First-principles data

Task: estimate the r2SCAN + SOC result for electrons in BaCuAs in P63/mmc (remark: The undoped crystal's own electrons and holes change the coefficient by 10 μV/K or more up to 10²⁰ per cm³ at 300 K, up to 10²⁰ at 600 K and up to 10²¹ at 900 K, and the second set's often at heavier doping and lower temperature too. Those values, of which some even have their sign reversed, hang on the overlap, and on giving electrons and holes the same relaxation time. r2SCAN can close a real gap. HSE06 gives these bands a gap of 0.10 eV).
Answer: Seebeck coefficient (1e+19 cm⁻³ doping, 600 K) 1 uV/K, Seebeck coefficient (1e+20 cm⁻³ doping, 600 K) -22 uV/K and Seebeck coefficient (1e+21 cm⁻³ doping, 600 K) -59 uV/K

Task: estimate the r2SCAN + SOC result for hole-type charge carriers in Mg2CdO3 in #164.
Answer: Seebeck coefficient (1e+18 cm⁻³ doping, 600 K) 864 uV/K, Seebeck coefficient (1e+19 cm⁻³ doping, 600 K) 665 uV/K, Seebeck coefficient (1e+20 cm⁻³ doping, 600 K) 467 uV/K and Seebeck coefficient (1e+21 cm⁻³ doping, 600 K) 270 uV/K

Q: What does r2SCAN + SOC give for free carriers (electrons) in NaNiIO6 in #149?
A: The Seebeck coefficient (1e+18 cm⁻³ doping, 600 K) is -802 uV/K, the Seebeck coefficient (1e+19 cm⁻³ doping, 600 K) is -603 uV/K, the Seebeck coefficient (1e+20 cm⁻³ doping, 600 K) is -405 uV/K and the Seebeck coefficient (1e+21 cm⁻³ doping, 600 K) is -210 uV/K.

Q: What does r2SCAN + SOC give for electrons in Rh2TeO6 in P42/mnm (remark: The undoped crystal's own electrons and holes change the coefficient by 10 μV/K or more up to 10²⁰ per cm³ at 300 K, up to 10²⁰ at 600 K and up to 10²¹ at 900 K, and the second set's often at heavier doping and lower temperature too. Those values hang on the gap, and on giving electrons and holes the same relaxation time. r2SCAN usually makes a gap too narrow. HSE06 gives these bands a gap of 1.50 eV)?
A: The Seebeck coefficient (1e+18 cm⁻³ doping, 600 K) is -156 uV/K, the Seebeck coefficient (1e+19 cm⁻³ doping, 600 K) is -157 uV/K, the Seebeck coefficient (1e+20 cm⁻³ doping, 600 K) is -168 uV/K and the Seebeck coefficient (1e+21 cm⁻³ doping, 600 K) is -113 uV/K.

Q: What does r2SCAN + SOC give for electrons in AgInSeS in I212121 (remark: The undoped crystal's own electrons and holes change the coefficient by 10 μV/K or more up to 10¹⁸ per cm³ at 900 K, and the second set's often at heavier doping and lower temperature too. Those values hang on the gap, and on giving electrons and holes the same relaxation time. r2SCAN usually makes a gap too narrow. HSE06 gives these bands a gap of 1.23 eV)?
A: The Seebeck coefficient (1e+18 cm⁻³ doping, 600 K) is -306 uV/K, the Seebeck coefficient (1e+19 cm⁻³ doping, 600 K) is -136 uV/K and the Seebeck coefficient (1e+20 cm⁻³ doping, 600 K) is -46 uV/K.

Q: What does r2SCAN + SOC give for free carriers (electrons) in Ag2ZnScF7 in #44?
A: The Seebeck coefficient (1e+18 cm⁻³ doping, 600 K) is -515 uV/K, the Seebeck coefficient (1e+19 cm⁻³ doping, 600 K) is -318 uV/K and the Seebeck coefficient (1e+20 cm⁻³ doping, 600 K) is -140 uV/K.

Q: What does r2SCAN + SOC give for free carriers (electrons) in Hg2As3Br in #15?
A: The Seebeck coefficient (1e+18 cm⁻³ doping, 600 K) is -572 uV/K, the Seebeck coefficient (1e+19 cm⁻³ doping, 600 K) is -375 uV/K, the Seebeck coefficient (1e+20 cm⁻³ doping, 600 K) is -191 uV/K and the Seebeck coefficient (1e+21 cm⁻³ doping, 600 K) is -59 uV/K.

Task: estimate the HSE06 + SOC result for hole-type charge carriers in PaOBr3 in #12.
Answer: Seebeck coefficient (1e+18 cm⁻³ doping, 600 K) 707 uV/K, Seebeck coefficient (1e+19 cm⁻³ doping, 600 K) 509 uV/K, Seebeck coefficient (1e+20 cm⁻³ doping, 600 K) 312 uV/K and Seebeck coefficient (1e+21 cm⁻³ doping, 600 K) 126 uV/K